{"compound": "monoclinic C₆H₁₆N₆O₁₀Zn", "space_group": "C2/c", "method": "r2SCAN+rVV10", "mean Bader basin volume (Zn) [Å³]": 9.3, "mean Bader basin volume (C) [Å³]": 4.8, "mean Bader basin volume (O) [Å³]": 16.3, "mean Bader basin volume (N) [Å³]": 16.8, "mean Bader basin volume (H) [Å³]": 2.4}
{"compound": "cubic Ca₆ZrSe₈", "space_group": "Fm-3m", "method": "r2SCAN+SOC", "valence split off energy [eV]": 0.41, "valence spin splitting [meV]": 0.00, "valence spin splitting coefficient α [eV Å]": 0.00, "conduction split off energy [eV]": 0.050, "conduction spin splitting [meV]": 0.00}